Simulation summary

Formula & Symmetry & Functional & Result \\
\hline
TiSbTe & Immm, #71 & r2SCAN meta-GGA & unit cell volume 279.8 Å³; number of formula units Z 4 \\
Zr4Ti & R-3m, #166 & r2SCAN meta-GGA & unit cell volume (hexagonal axes, 15 atoms) 327.1 Å³; volume per atom 21.80 Å³ \\
IrCu & P-6m2 & PBEsol+SOC & unit cell volume (2 atoms) 26.15 Å³; volume per atom 13.07 Å³ \\
Al2In2P3As & Pmm2, #25 & r2SCAN meta-GGA & conventional cell volume (8 atoms) 188.5 Å³; volume per atom 23.56 Å³ \\
Ga2Pt3Sr & P6/mmm, #191 & r2SCAN meta-GGA & cell volume V 110.2 Å³; number of formula units Z 1 \\
Ge2Sb2Te5 (GST-225) & Cm, #8 & PET-MAD-S 1.6 (machine-learned potential) & cell volume V (18 atoms) 573.7 Å³ \\
MgZrTe3 & P21/m & r²SCAN+rVV10 & volume of the conventional unit cell (40 atoms) 1173 Å³ \\
Hf3Mn2Ga6 & Pmmn & r2SCAN meta-GGA & unit cell volume (Z = 2) 363.0 Å³; volume per atom 16.50 Å³ \\
Pa2Br5 & P21/m & r²SCAN+rVV10 & cell volume 408.8 Å³; number of formula units Z 2 \\
PbGe2C3 & P3m1, #156 & PET-OMat-S (machine-learned potential) & cell volume V 86.01 Å³; number of formula units Z 1; volume per atom 14.34 Å³ \\
Ba2AgPH2 & P63/mmc & r2SCAN meta-GGA & unit cell volume (Z = 2) 283.0 Å³ \\
Ag2Mn3 & I4/mmm, #139 & HSE06 hybrid DFT & unit-cell volume (10 atoms) 178.6 Å³; volume per atom 17.86 Å³ \\
RuAlO3 & R32, #155 & r2SCAN meta-GGA & conventional cell volume (hexagonal axes) 284.1 Å³; number of atoms in the cell 30; volume per atom 9.470 Å³ \\
Ni2Ca2Ge & C2/c, #15 & DFT (PBEsol) & unit cell volume 368.0 Å³; number of formula units Z 4 \\
BSb (boron antimonide) & P6_3/mmc, #194 & rev-vdW-DF2 & volume of the unit cell (4 atoms) 92.02 Å³ \\
KRhSe2 & R-3m & r2SCAN meta-GGA & conventional cell volume (hexagonal axes, Z = 3) 274.2 Å³ \\
ZnCs2Cl3F2 & Amm2, #38 & DFT (PBEsol) & cell volume (Z = 2) 417.7 Å³ \\
AlGaScN3 & I4mm, #107 & revPBE & unit-cell volume 122.3 Å³; number of atoms in the cell 12; volume per atom 10.19 Å³ \\
Ni9NbSc2 & P4/mmm, #123 & r2SCAN meta-GGA & volume of the unit cell (12 atoms) 146.8 Å³ \\
Ag5Pt2 & C2/m, #12 & r2SCAN meta-GGA & unit cell volume 232.1 Å³; number of atoms in the cell 14; volume per atom 16.58 Å³ \\
GaVTi4 & P2_1/m, #11 & r2SCAN meta-GGA & cell volume V (Z = 2) 195.4 Å³ \\
AgPtPd2 & Pmmm, #47 & rev-vdW-DF2 & unit cell volume 62.24 Å³; number of atoms in the cell 4; volume per atom 15.56 Å³ \\
Hg4MgSTe2Se2 & Pm, #6 & PET-MAD-S 1.6 (machine-learned potential) & conventional cell volume 613.9 Å³; number of atoms in the cell 20; volume per atom 30.69 Å³ \\
VTiGeC & P-3m1, #164 & r2SCAN meta-GGA & unit cell volume (Z = 2) 99.92 Å³ \\
ScCu3 & I4/mmm, #139 & DFT-LDA & unit cell volume (Z = 2) 105.9 Å³ \\
LaYO3 (lanthanum yttriate) & P3m1, #156 & PET-OMat-S (machine-learned potential) & volume of the unit cell 76.06 Å³; number of formula units Z 1 \\
SnKCsF6 & C2, #5 & r2SCAN meta-GGA & unit-cell volume (Z = 2) 406.6 Å³ \\
PtCu2 & I4/mmm & PET-OMat-S (machine-learned potential) & conventional cell volume 78.73 Å³; number of formula units Z 2; volume per atom 13.12 Å³ \\
rocksalt calcia & Fm-3m, #225 & BLYP+D3 & volume of the unit cell 110.7 Å³; number of atoms in the cell 8 \\
CdMgSe2 & P3m1, #156 & PET-OMat-S (machine-learned potential) & cell volume (4 atoms) 113.6 Å³ \\
AuNaKFrTe2 & P3m1, #156 & DFT (PBEsol) & volume of the unit cell 210.5 Å³; number of atoms in the cell 6 \\
Hf2Ta2S3Se5 & Pm & rev-vdW-DF2 & cell volume 266.0 Å³; number of formula units Z 1 \\